tetragonal AgAuCa2Sb4 (P-4m2, No. 115) was studied in r2SCAN, where its unit-cell volume equals 202.7 Å³ and its number of atoms in the cell equals 8.
tetragonal MoP (I41md, No. 109) was studied in r2SCAN, where its unit-cell volume (Z = 4) equals 115.6 Å³ and its volume per atom equals 14.45 Å³.
cubic HgTe (F-43m, No. 216) was studied in PET-OMat-S (machine-learned potential), where its unit-cell volume (8 atoms) equals 296.6 Å³.
hexagonal Mg5Ca (P-62m, No. 189) was studied in r2SCAN, where its unit-cell volume equals 153.7 Å³, its number of atoms in the cell equals 6 and its volume per atom equals 25.61 Å³.